With r2SCAN+rVV10, we obtain for LaGaSe2 (Cm) a Pugh's ratio B/G of 1.60, a longitudinal wave velocity of 4.32 km s⁻¹, a transverse sound velocity of 2.52 km s⁻¹, an average sound speed v_avg of 2.80 km s⁻¹, a Debye temperature θ_D of 286 K and a minimum lattice contribution to the thermal conductivity of 0.61 W m-1 K-1.
With r2SCAN+rVV10, we obtain for C14H12O8S4 (P-1) a m_e* of 3.60 m_0.
With r2SCAN+U, we obtain for Ba4GdMn3O12 (R-3m) a resistivity × MFP, worst axis of 154 ×10⁻¹⁶ Ω m² and a current spin polarisation P of 99 %.
Calculations on Ni2CuZn2Si(110) surface (P4/mmm) (NSP calculation) with DFT (PBEsol) yield a work function φ of 4.80 eV.
With r2SCAN+rVV10, we obtain for Tl2TiBr6 (Fm-3m) a m_e* of 1.70 m_0.
With PET-OMat-S (machine-learned potential), we obtain for In3GaTa4O16 (C2) a minimum optical phonon frequency ω_min at the Γ point (imaginary modes negative) of 87.07 1/cm.
With r2SCAN+rVV10, we obtain for BaNdAuSe2S (Cmcm) (remark: 4f levels left out) an E above hull of 3 meV/atom, a density of 7.03 g/cm³ and an E_form (SOC) of -1.792 eV/atom.
Calculations on Dy2Al3Ge4 (Cmce) with r2SCAN meta-GGA (remark: 4f levels left out) yield a calculated electronic band gap of 0.00 eV.
Calculations on a tantalum atom occupying a tungsten lattice site adjacent to an interstitial hydrogen atom in 2H-WS2 (P6_3/mmc) with HSE06 hybrid DFT yield a pair binding energy for Ta_W (q = -1) + H_i (q = +1) -> (Ta_W–H_i) (q = 0) (positive = bound) of 0.81 eV.
Calculations on the (11-21) surface of SmZnTl (P63/mmc) (ending in ZnTl over Sm) with r2SCAN meta-GGA yield a work function φ of 3.94 eV.
With r2SCAN+U shifted to the HSE06 gap, we obtain for Ca2YMoO6 (C2/m) a refractive index (589 nm, 31° from c) of 2.21, a real part of the refractive index at 589 nm with the electric field 22° off the b axis of 2.21 and a principal refractive index at 589 nm (56° from a) of 2.32.
Calculations on Nb4Sn3 (I4/mmm) with r2SCAN meta-GGA yield an elastic stiffness C11 of 219 GPa, an elastic stiffness C12 of 112 GPa, an elastic stiffness C13 of 103 GPa, an elastic stiffness C33 of 245 GPa, an elastic stiffness C44 of 72.1 GPa and an elastic stiffness C66 of 104 GPa.